Simulation summary

La2Pt6SiSb (space group Pmmn) by r²SCAN => (ρλ)_max (worst transport axis) 30.9 ×10⁻¹⁶ Ω m²
CaPd2PtB (space group P4mm) by r²SCAN => (ρλ)_max (worst transport axis) 22.8 ×10⁻¹⁶ Ω m²
Ba4Au3S (space group Pm) by r²SCAN => (ρλ)_max (worst transport axis) 170 ×10⁻¹⁶ Ω m²
Zn2In3Ga9 (space group Immm) by r²SCAN => (ρλ)_max (worst transport axis) 13.3 ×10⁻¹⁶ Ω m²
ordered MnGa0.5Al0.5 (space group Pmmm, #47) by r²SCAN => (ρλ)_max (worst transport axis) 30.8 ×10⁻¹⁶ Ω m²
AlSbSe4 (space group C2/m, #12) by r2SCAN+rVV10 => (ρλ)_max (worst transport axis) 71.0 ×10⁻¹⁶ Ω m²
Ti4CuN2 (space group Cmcm, #63) by r²SCAN => (ρλ)_max (worst transport axis) 22.3 ×10⁻¹⁶ Ω m²
TiNb4B6 (space group Cmmm) by r²SCAN => (ρλ)_max (worst transport axis) 19.2 ×10⁻¹⁶ Ω m²